Formula; Space group; System; Functional; Result
AlAg; R3̄m, No. 166; -; r2SCAN; "ρλ figure of merit for basal-plane transport 8.053 10⁻¹⁶ Ω m²; out-of-plane (c-axis) ρλ product 12.49 10⁻¹⁶ Ω m²"
Ga₂PSb; R3̄m, No. 166; lattice fixed to that of In₂PSb; PBEsol; "ρλ figure of merit for basal-plane transport 9.817 10⁻¹⁶ Ω m²; out-of-plane (c-axis) ρλ product 12.01 10⁻¹⁶ Ω m²"
HfTaCN; P3m1, No. 156; lattice fixed to that of HfZrCN; PBEsol; "ρλ figure of merit for basal-plane transport 34.19 10⁻¹⁶ Ω m²; out-of-plane (c-axis) ρλ product 12.68 10⁻¹⁶ Ω m²"
AuAg₂Sn; P6̄m2, No. 187; -; r2SCAN; "ρλ figure of merit for basal-plane transport 8.552 10⁻¹⁶ Ω m²; out-of-plane (c-axis) ρλ product 12.83 10⁻¹⁶ Ω m²"
B1 niobium carbide; -; biaxial ε∥ = -0.8%, (111) plane; PBEsol; "ρλ figure of merit for basal-plane transport 6.945 10⁻¹⁶ Ω m²; out-of-plane (c-axis) ρλ product 7.096 10⁻¹⁶ Ω m²; E(ε) − E(0) 2.737 meV/atom; ⟨σ∥⟩ (tension positive) -5.044 GPa"
δ-titanium hydride; Fm3̄m, No. 225; +2% biaxial strain in (001), no Poisson relaxation; r2SCAN; "ρλ figure of merit for basal-plane transport 12.00 10⁻¹⁶ Ω m²; out-of-plane (c-axis) ρλ product 13.91 10⁻¹⁶ Ω m²; E(ε) − E(0) 4.599 meV/atom; ⟨σ∥⟩ (tension positive) 5.089 GPa"
delta′-niobium nitride; P6₃/mmc, No. 194; -; r2SCAN; "ρλ figure of merit for basal-plane transport 28.54 10⁻¹⁶ Ω m²; out-of-plane (c-axis) ρλ product 20.09 10⁻¹⁶ Ω m²"
RhCu; P3m1, No. 156; lattice fixed to that of AlCu; r2SCAN; "ρλ figure of merit for basal-plane transport 6.403 10⁻¹⁶ Ω m²; out-of-plane (c-axis) ρλ product 9.464 10⁻¹⁶ Ω m²"
tantalum diphosphide; P6/mmm, No. 191; -; LDA; "ρλ figure of merit for basal-plane transport 6.053 10⁻¹⁶ Ω m²; out-of-plane (c-axis) ρλ product 4.339 10⁻¹⁶ Ω m²"
hcp lithium; -; -; WC; "ρλ figure of merit for basal-plane transport 9.371 10⁻¹⁶ Ω m²; out-of-plane (c-axis) ρλ product 9.915 10⁻¹⁶ Ω m²"
AlB2-type vanadium diboride; -; -; PBEsol; "ρλ figure of merit for basal-plane transport 7.566 10⁻¹⁶ Ω m²; out-of-plane (c-axis) ρλ product 6.269 10⁻¹⁶ Ω m²"
Ru₂AlSi; P4/mmm, No. 123; 1/1 superlattice; PBEsol; "ρλ figure of merit for basal-plane transport 8.868 10⁻¹⁶ Ω m²; out-of-plane (c-axis) ρλ product 9.833 10⁻¹⁶ Ω m²; Poisson's ratio from the Hill-averaged bulk and shear moduli 0.278; polycrystalline longitudinal elastic wave velocity vl 7.066 km s⁻¹; vt (polycrystal) 3.918 km s⁻¹; elastic Debye temperature θD 557.6 K"
RuAgPt₂; P3m1, No. 156; -; PBEsol; "ρλ figure of merit for basal-plane transport 6.413 10⁻¹⁶ Ω m²; out-of-plane (c-axis) ρλ product 11.26 10⁻¹⁶ Ω m²"
β-brass (CuZn); -; biaxial ε∥ = +2%, (111) plane; PBE; "ρλ figure of merit for basal-plane transport 7.439 10⁻¹⁶ Ω m²; out-of-plane (c-axis) ρλ product 7.320 10⁻¹⁶ Ω m²; E(ε) − E(0) 7.176 meV/atom; ⟨σ∥⟩ (tension positive) 4.449 GPa"
WTaAl2; P4/mmm; -; r2SCAN; "ρλ figure of merit for basal-plane transport 8.056 10⁻¹⁶ Ω m²; out-of-plane (c-axis) ρλ product 9.845 10⁻¹⁶ Ω m²"
NaCl-type yttrium monoselenide; -; biaxial ε∥ = -1%, (001) plane; PBEsol; "ρλ figure of merit for basal-plane transport 10.43 10⁻¹⁶ Ω m²; out-of-plane (c-axis) ρλ product 10.60 10⁻¹⁶ Ω m²; E(ε) − E(0) 3.635 meV/atom; ⟨σ∥⟩ (tension positive) -2.597 GPa"
B1 hafnium nitride; -; +3% uniaxial strain parallel to [001]; LDA (VWN); "ρλ figure of merit for basal-plane transport 6.454 10⁻¹⁶ Ω m²; out-of-plane (c-axis) ρλ product 6.930 10⁻¹⁶ Ω m²"
TaSiB₂; R3̄m, No. 166; -; PBEsol; "ρλ figure of merit for basal-plane transport 7.817 10⁻¹⁶ Ω m²; out-of-plane (c-axis) ρλ product 6.357 10⁻¹⁶ Ω m²"
vanadium; Im3̄m, No. 229; +0.5% uniaxial strain parallel to [001]; r2SCAN; "ρλ figure of merit for basal-plane transport 3.515 10⁻¹⁶ Ω m²; out-of-plane (c-axis) ρλ product 3.553 10⁻¹⁶ Ω m²; E(ε) − E(0) 0.143 meV/atom; axial stress under uniaxial loading (tensile positive) 0.759 GPa"
B2 CoAl; Pm-3m; -0.5% biaxial strain in the (001) plane; PBEsol; "ρλ figure of merit for basal-plane transport 17.74 10⁻¹⁶ Ω m²; out-of-plane (c-axis) ρλ product 15.78 10⁻¹⁶ Ω m²; E(ε) − E(0) 0.615 meV/atom; ⟨σ∥⟩ (tension positive) -1.717 GPa"
AlB2-type magnesium diboride; -; -; PBE; "ρλ figure of merit for basal-plane transport 8.502 10⁻¹⁶ Ω m²; out-of-plane (c-axis) ρλ product 10.60 10⁻¹⁶ Ω m²"
hexagonal close-packed zinc; -; -; PW91; "ρλ figure of merit for basal-plane transport 10.08 10⁻¹⁶ Ω m²; out-of-plane (c-axis) ρλ product 7.933 10⁻¹⁶ Ω m²"
HfZrCAs; P3m1, No. 156; -; r2SCAN; "ρλ figure of merit for basal-plane transport 11.89 10⁻¹⁶ Ω m²; out-of-plane (c-axis) ρλ product 33.25 10⁻¹⁶ Ω m²"
sudburyite (palladium antimonide); -; -; r2SCAN; "ρλ figure of merit for basal-plane transport 10.12 10⁻¹⁶ Ω m²; out-of-plane (c-axis) ρλ product 10.34 10⁻¹⁶ Ω m²"
TiVC; R3m, No. 160; -; r2SCAN; "ρλ figure of merit for basal-plane transport 10.27 10⁻¹⁶ Ω m²; out-of-plane (c-axis) ρλ product 7.566 10⁻¹⁶ Ω m²"
gamma-titanium aluminide; -; at a pressure of 5 GPa; r2SCAN; "ρλ figure of merit for basal-plane transport 8.212 10⁻¹⁶ Ω m²; out-of-plane (c-axis) ρλ product 10.39 10⁻¹⁶ Ω m²"
hcp calcium; -; starting from the Cmcm structure; LDA; "ρλ figure of merit for basal-plane transport 31.24 10⁻¹⁶ Ω m²; out-of-plane (c-axis) ρλ product 13.93 10⁻¹⁶ Ω m²; E − E_fcc 9.26 meV/atom"
Pt₂Cu; P3̄m1, No. 164; -; LDA; "ρλ figure of merit for basal-plane transport 4.859 10⁻¹⁶ Ω m²; out-of-plane (c-axis) ρλ product 7.053 10⁻¹⁶ Ω m²"
NiCuAl₂; P4/mmm, No. 123; lattice fixed to that of RuCuAl₂; PBEsol; "ρλ figure of merit for basal-plane transport 9.954 10⁻¹⁶ Ω m²; out-of-plane (c-axis) ρλ product 11.46 10⁻¹⁶ Ω m²"
InBP2; R-3m; -; PBEsol; ρλ figure of merit for basal-plane transport 8.120 10⁻¹⁶ Ω m²
white tin (tin); -; biaxial ε∥ = +1.6%, (001) plane; PBEsol; "ρλ figure of merit for basal-plane transport 7.794 10⁻¹⁶ Ω m²; out-of-plane (c-axis) ρλ product 9.124 10⁻¹⁶ Ω m²; ⟨σ∥⟩ (tension positive) 1.154 GPa"
dibarium nitride; R3̄m, No. 166; -; PBEsol; "ρλ figure of merit for basal-plane transport 21.72 10⁻¹⁶ Ω m²; out-of-plane (c-axis) ρλ product 84.17 10⁻¹⁶ Ω m²"